HSE06 hybrid DFT gives lanthanum oxytelluride (P-3m1) a κL along the highest-κL direction (HSE06, 300 K) of 8.50 W m⁻¹ K⁻¹.